First-principles data

| Formula | Symmetry | Method | Remark | Result |
|---|---|---|---|---|
| ScPb2TaO6 | Pmm2 | PBEsol | - | cell volume 135.9 Å³; number of formula units Z 1 |
| ZrCo5 | No. 191 | HSE06 | doubtful | cell volume (6 atoms) 80.77 Å³ |
| Ti2CrZn | No. 123 | PBEsol | - | cell volume 56.97 Å³; number of formula units Z 1 |
| LaThMnCuP2O2 | No. 129 | r2SCAN | - | cell volume (Z = 2) 269.1 Å³ |
| PbZrO3 | R-3 | r2SCAN | - | cell volume (hexagonal axes) 524.1 Å³; number of formula units Z 6 |
| MgZn2Se3 | No. 44 | r2SCAN+rVV10 | - | cell volume (12 atoms) 283.2 Å³ |
| Ba9Ge4O | No. 87 | r2SCAN | - | cell volume 1018 Å³; number of formula units Z 2 |
| wurtzite lithium bromide | No. 186 | r2SCAN+rVV10 | - | cell volume 97.96 Å³; number of atoms in the cell 4 |
| Sc2Pb | No. 194 | HSE06 | - | cell volume 140.3 Å³; number of formula units Z 2 |
| CaH4O2Br2 | No. 12 | PBEsol | - | cell volume (18 atoms) 333.0 Å³ |
| vanadium diiodide (VI2) | No. 60 | r2SCAN+rVV10 | - | cell volume 370.1 Å³; number of atoms in the cell 12 |
| hcp Mg | P63/mmc | EAM (force field) | - | cell volume (2 atoms) 45.56 Å³ |
| Ca3CoAs4O14 | No. 5 | r2SCAN+U | - | cell volume 600.2 Å³; number of formula units Z 2; volume per atom 13.64 Å³ |
| selenium disulfide (SeS2) | No. 5 | r2SCAN+rVV10 | - | cell volume 913.3 Å³; number of formula units Z 12 |
| NaSi2O4(OH) | No. 9 | r2SCAN | - | cell volume 472.7 Å³; number of atoms in the cell 36 |
| VZnBi | No. 139 | PBEsol | - | cell volume (12 atoms) 223.2 Å³ |
| YBi12Sc11O48 | No. 5 | r2SCANh | - | cell volume 1812 Å³; number of atoms in the cell 144 |
| KTl3CuCl5 | No. 38 | r2SCAN+rVV10 | - | cell volume 1031 Å³; number of formula units Z 4 |
| HfSi2O6 | No. 15 | r2SCAN | - | cell volume 941.8 Å³; number of formula units Z 8 |
| MgSnN2 | P3m1 | MACE-MPA-0 (machine-learned potential) | - | cell volume 58.01 Å³; number of atoms in the cell 4 |
| Li3Cr3VO8 | No. 12 | r2SCAN+U | - | cell volume (Z = 2) 280.8 Å³ |
| Co3IrGe3Sb6Se3 | No. 148 | r2SCAN+rVV10 | - | cell volume (hexagonal axes, 96 atoms) 2035 Å³; volume per atom 21.20 Å³ |
| BiRh3Te5 | No. 10 | r2SCAN | - | cell volume (Z = 2) 436.9 Å³; volume per atom 24.27 Å³ |
| Zn3PtO5 | No. 55 | r2SCAN | - | cell volume 406.4 Å³; number of formula units Z 4 |
| RaTcH9 | No. 194 | r2SCAN | - | cell volume (22 atoms) 243.3 Å³; volume per atom 11.06 Å³ |
| CuHg2InTe4 | No. 8 | r2SCAN+SOC | - | cell volume 522.4 Å³; number of atoms in the cell 16; volume per atom 32.65 Å³ |
| ZnBiI | Cmcm | rVV10 | - | cell volume (Z = 4) 443.2 Å³ |
| Au3Cu5In8 | P-3m1 | SevenNet-0 (machine-learned potential) | - | cell volume (Z = 1) 330.1 Å³ |
| orthorhombic iodine | No. 64 | SCAN | - | cell volume 344.1 Å³; number of atoms in the cell 8; volume per atom 43.01 Å³ |
| yttrium dichloride (YCl2) | No. 139 | PBE | - | cell volume (Z = 2) 162.0 Å³ |
| La4BeAl2SiO12 | No. 139 | HSE06 | - | cell volume (Z = 2) 417.6 Å³ |
| C38-type manganese aluminum germanide | - | HSE12 | doubtful | cell volume (Z = 2) 101.3 Å³ |